Calculated properties

We ran GFN1-xTB (tight binding) on GeCSi14 (space group No. 6) and found that its conventional cell volume (16 atoms) is 327.4 Å³. When MgAl2SiP4 (space group No. 31) is calculated with r2SCAN+rVV10, the conventional cell volume (16 atoms) is 330.2 Å³ and the volume per atom is 20.64 Å³. We ran DFT-r2SCAN on Sc3RhPd2 (space group No. 123) and found that its conventional cell volume is 104.5 Å³ and its number of formula units Z is 1. When K2HgAs (space group No. 194) is calculated with DFT-PBEsol, the conventional cell volume is 244.2 Å³ and the number of atoms in the cell is 8. When Cd2TiSe2S2 (space group No. 42) is calculated with PET-OMat-S (machine-learned potential), the conventional cell volume is 795.3 Å³ and the number of atoms in the cell is 28. When LuYO3 (space group No. 156) is calculated with SevenNet-l3i5 (machine-learned potential), the conventional cell volume (5 atoms) is 66.65 Å³. We ran DFT-PBEsol on Ni2InGe (space group Fm-3m) and found that its conventional cell volume is 220.2 Å³ and its number of formula units Z is 4. When YFe2SiC (space group Cmcm) is calculated with DFT-r2SCAN, the conventional cell volume is 271.4 Å³ and the number of formula units Z is 4. When Li4Ba3As4 (space group No. 71) is calculated with r2SCAN+rVV10, the conventional cell volume is 527.3 Å³ and the number of formula units Z is 2. We ran DFT-r2SCAN on Pd14SnSb (space group No. 123) and found that its conventional cell volume is 247.7 Å³ and its number of formula units Z is 1. We ran DFT-PBEsol on CoNi3Al3 (space group Imm2) and found that its conventional cell volume is 165.0 Å³ and its number of formula units Z is 2. We ran DFT-PBE on Li2TaVO6 (space group P4/m) and found that its conventional cell volume (Z = 1) is 106.8 Å³ and its volume per atom is 10.68 Å³. When C4Br2F6Te (space group C2/c) is calculated with r2SCAN+rVV10, the conventional cell volume (52 atoms) is 926.5 Å³ and the volume per atom is 17.82 Å³. When Np2Ir3Ga (space group No. 194) is calculated with DFT-r2SCAN, the conventional cell volume is 215.0 Å³, the number of atoms in the cell is 12 and the volume per atom is 17.92 Å³. We ran r2SCAN+U+rVV10 on V3WO4(PO4)4 (space group No. 3) and found that its conventional cell volume (28 atoms) is 307.2 Å³. When Li12BiSb3 (space group Pm-3m) is calculated with MACE-MPA-0 (machine-learned potential), the conventional cell volume (Z = 1) is 287.4 Å³.